Calculated properties

r2SCAN+rVV10 run on monoclinic NaHg₂F₈ in C2/m finished: conventional cell volume = 314.4 Å³, number of atoms in the cell = 22
DFT-r2SCAN run on Fe5Al4Si in P4/mmm finished: conventional cell volume (Z = 1) = 120.4 Å³
DFT-r2SCAN run on cubic Sn₃CdS₄ in Pm3̄m finished: conventional cell volume = 187.3 Å³, number of formula units Z = 1
CHGNet 0.3.0 (machine-learned potential) run on cubic Ga₄AsN₃ in P4̄3m finished: conventional cell volume = 118.2 Å³, number of atoms in the cell = 8, volume per atom = 14.77 Å³
DFT-HSE06 run on tetragonal Ta₂MnFeIr₂Al₂ in P4̄m2 finished: conventional cell volume = 112.7 Å³, number of atoms in the cell = 8
r2SCAN+U run on monoclinic NiNbO₄ in P2/c finished: conventional cell volume (Z = 2) = 124.4 Å³
DFT-HSE06 run on trigonal Hf₂Zr₂P in P3̄m1 finished: conventional cell volume = 107.8 Å³, number of atoms in the cell = 5
DFT-PBE run on orthorhombic HfZrTi₂N₄ in Cmmm finished: conventional cell volume = 174.4 Å³, number of formula units Z = 2